First-principles data

Q: What does DFT-r2SCAN give for Ru5PdGa6 (Immm)?
A: The compression modulus is 216 GPa.

Task: estimate the DFT-r2SCAN result for V5Sb4 (I4/m).
Answer: V 3d PDOS at EF (states/eV/V atom) 0.44, Sb 5s PDOS at EF (states/eV/Sb atom) 0.006 and Sb 5p PDOS at EF (states/eV/Sb atom) 0.11

Task: estimate the r2SCAN+rVV10 result for RhSbS4 (C2/m).
Answer: EFG tensor eigenvalue Vzz for Rh 2.49 ×10²¹ V/m², asymmetry parameter of the electric field gradient at Rh 0.18, EFG tensor eigenvalue Vzz for Sb -9.43 ×10²¹ V/m², asymmetry parameter of the electric field gradient at Sb 0.36, unsigned quadrupole coupling constant (QCC) of Sb 124 MHz and maximum antimony nuclear quadrupole resonance (NQR) frequency 36.3 MHz

Task: estimate the r2SCAN with HSE06 band edges result for F on O's site in CsNa8B21O36 (I-4) (site 8g at 0.1 0.79 0.96, in the growth that favours it most).
Answer: E_f(q = +1, EF = E_VBM) -2.89 eV, E_f(q = 0, EF = E_VBM) 2.95 eV and E_f(q = -1, EF = E_VBM) 6.98 eV

Q: What does HSE06+SOC give for scandium(III) selenide (Sc2Se3) (R-3)?
A: The undoped electrical conductivity over relaxation time along the a axis at 900 K is 0.00046 ×10¹⁸ per Ω m s and the relaxation-time-normalized electrical conductivity of the undoped crystal parallel to the c axis at 900 K is 0.00019 ×10¹⁸ per Ω m s.

Q: What does r2SCAN+SOC give for holes in dinitrogen tetroxide (N2O4) (P-1)?
A: The Seebeck coefficient at 600 K and a carrier concentration of 1e+18 cm⁻³ is 768 uV/K, the Seebeck coefficient at 600 K and a carrier concentration of 1e+19 cm⁻³ is 569 uV/K, the Seebeck coefficient at 600 K and a carrier concentration of 1e+20 cm⁻³ is 371 uV/K and the Seebeck coefficient at 600 K and a carrier concentration of 1e+21 cm⁻³ is 177 uV/K.

Task: estimate the DFT-PBEsol result for Fe4CoPd2Ni (I4/mmm) ((001)-plane biaxial strain: +1.2%).
Answer: out-of-plane strain normal to (001) -1.396 %

Task: estimate the DFT-r2SCAN result for LiAcBe2H8 (P-3).
Answer: n-type DOS effective mass 2.3 m0, Nc at room temperature 8.6e+19 per cm³, energy separation between the two lowest conduction bands 0.00 eV, effective mass of a hole (m*h) 1.4 m0, mh* (DOS) 4.9 m0 and hole effective density of states (Nv) at room temperature 2.7e+20 per cm³